Within DFT (r2SCAN), intermetallic FeRhIr4 (Pmmm, No. 47) is found to have a V/N of 14 A^3/atom.
Within DFT (r2SCAN), Ga2Se2S (Cc, No. 9) is found to have a largest linear electro-optic coefficient of 3.92 pm/V, a (n³r)_max of 59.6 pm/V and a maximum n³r/ε with ε along the applied field of 5.21 pm/V.
the strontium zinc phosphide SrZnP (Pnma, No. 62) was studied in DFT (r2SCAN), where its plasma frequency equals 2.28 eV, its Fermi-surface rms average of vF equals 3.55 ×10⁵ m/s, its ρλ equals 36.1 ×10⁻¹⁶ Ω m², its min. plasma freq. equals 1.26 eV, its largest principal value of ωp equals 2.85 eV and its product of bulk resistivity and mean free path (ρ0λ) along the optimal axis equals 22.7 ×10⁻¹⁶ Ω m².
Within DFT (PBEsol), the zinc cadmium selenide ZnCdSe2 (P3m1, No. 156) (superlattice with 3/3 periodicity) is found to have a G_VRH of 19.61 GPa, a Young's modulus E in the Hill approximation of 52.77 GPa, a Hill-averaged Poisson ratio of 0.346, a longitudinal wave velocity of the polycrystalline aggregate of 3.880 km/s, a transverse acoustic velocity vT in polycrystalline form of 1.884 km/s and a θD from elastic constants of 214.9 K.
intermetallic BaRh2Sn2 (I4/mmm, No. 139) was studied in DFT (r2SCAN), where its ħω_p,a equals 3.0 eV and its plasma frequency ωp along c equals 4.2 eV.
Within DFT (r2SCAN), Sr3IrCu (Pmmn) is found to have a Bader volume averaged over Sr sites of 23.6 Å3, a Bader volume averaged over Ir sites of 42.4 Å3 and a Bader volume averaged over Cu sites of 38.7 Å3.
Within DFT (r2SCAN), intermetallic YNi2Au3 (P-3m1, No. 164) (remark: the magnetic order is undecided) is found to have a largest site-resolved magnetic moment of 0.29 Bohr magnetons, a saturation magnetization of 0.00 T, an abs((N_↑ − N_↓)/(N_↑ + N_↓)) at EF of 0.00 % and a lowest energy among non-FM spin configurations, referenced to FM of -1 meV per magnetic atom.
Within r2SCAN+rVV10, the rubidium indium tantalum chloride RbIn2TaCl8 (P2/m, No. 10) is found to have an enthalpy of formation of -1.5 eV atom⁻¹.
NaMoH2F8 (Cccm) was studied in r2SCAN+U, where its Vzz(Na) equals -0.35 ×10²¹ V/m², its asymmetry parameter η of the Na EFG tensor equals 0.87, its magnitude of the Na quadrupole coupling constant equals 0.873 MHz, its highest zero-field quadrupole resonance frequency of the Na nuclei equals 0.488 MHz, its Vzz(Mo) equals 14.7 ×10²¹ V/m² and its asymmetry parameter η of the Mo EFG tensor equals 0.69.
intermetallic HfZr3Al8 (R3m, No. 160) was studied in DFT (r2SCAN), where its incompressibility equals 123 GPa.
uranyl chloride (UO2Cl2) (Pnma, No. 62) was studied in DFT (r2SCAN), where its ⟨q_Bader⟩(U) equals 2.94 e, its ⟨q_Bader⟩(O) equals -0.90 e and its ⟨q_Bader⟩(Cl) equals -0.57 e.
Within DFT (r2SCAN), the europium osmium phosphide EuOs2P2 (I4/mmm, No. 139) is found to have a shear modulus G of 60.0 GPa, an E-modulus of 148 GPa, a Poisson's ratio of 0.24, a density of 11.2 g/cc, a bulk modulus under hydrostatic loading of 65.3 GPa and a universal elastic anisotropy index of 3.5.
Within DFT (r2SCAN), intermetallic ErPdGa2 (Cmcm, No. 63) is found to have an absorptive part of the interband relative permittivity at 0.5 eV of 35, an absorptive part of the interband relative permittivity at 0.75 eV of 26, an absorptive part of the interband relative permittivity at 1 eV of 29, an absorptive part of the interband relative permittivity at 1.25 eV of 32, an absorptive part of the interband relative permittivity at 1.5 eV of 24 and an absorptive part of the interband relative permittivity at 2 eV of 17.
P on Si's site next to P on Si's site in zinc-blende SiGe (F-43m) (an ordered alloy) was studied in hybrid DFT (HSE06) (remark: P_Si–P_Si can rearrange into a lower defect; P_Si(+1) can rearrange into a lower defect), where its E_bind (positive if bound) for n-type limit, EF = Ec equals -0.11 eV and its E_bind (positive if bound) for neutral defects equals -0.11 eV.
olivine-type beryllium aluminum oxide was studied in PET-OMat (a learned potential that was trained on PBE), at its own relaxed structure and not DFT's, where its enthalpy of formation equals -3.0 eV atom⁻¹. In the lab, it shows a formation enthalpy of -2280 kJ/mol (298 K).
Within DFT (r2SCAN), lanthanum monogermanide (LaGe) (Pnma, No. 62) is found to have a plasma frequency of 2.59 eV, a Fermi-surface rms average of vF of 3.05 ×10⁵ m/s, a ρλ of 24.4 ×10⁻¹⁶ Ω m², a min. plasma freq. of 2.06 eV, a largest principal value of ωp of 3.34 eV and a product of bulk resistivity and mean free path (ρ0λ) along the optimal axis of 16.1 ×10⁻¹⁶ Ω m².
Within DFT (r2SCAN), Ti5S2 (C2/c) is found to have an incompressibility of 144 GPa.
Within r2SCAN with HSE06 band edges, substitutional arsenic on the antimony site in half-Heusler titanium cobalt antimonide (F-43m, No. 216) (in the growth regime where the defect forms most readily) is found to have a formation energy in the 0 charge state with the Fermi level at the valence band maximum of 0.22 eV.
Substitutional phosphorus on the sulfur site in rubidium platinum sulfide Rb2Pt3S4 (Fmmm, No. 69) was studied in r2SCAN+rVV10 with HSE06 band edges, where its spectral width of the emission at room temperature (e⁻ capture, initial q = 0) equals 0.31 eV.
the cadmium manganese chromium selenide CdMnCr4Se8 (F-43m, No. 216) (constrained to the MgMnCr4Se8 lattice) was studied in hybrid DFT (HSE06), where its calculated energy gap equals 1.2 eV.
Within r2SCAN+rVV10, KAc2Cl7 (R-3m) is found to have a distance to the convex hull of 93 meV/atom, a cohesive energy of 4.53 eV atom⁻¹, a density of 3.91 g/cc and an E_form (SOC) of -2.751 eV atom⁻¹.
Cu2ZnSnS4 (Fmm2) was studied in PET-MAD-S 1.6 (machine-learned potential), where its total energy with respect to the I-4-ordered phase equals -0.034 meV/atom.
Within DFT (r2SCAN), the magnesium aluminum molybdenum sulfide Mg2Al3MoS8 (R-3m, No. 166) is found to have an energy offset ΔE to the next same-spin valence band of 0.00 eV.
P42/mnm MgF2(110) on F-43m TmNiSb(110), fit 2 was studied in r2SCAN+rVV10 with HSE06 band edges (remark: 4f levels left out), where its band offset VBM(film) − VBM(substrate) equals -7.45 eV and its band offset CBM(film) − CBM(substrate) equals 1.80 eV.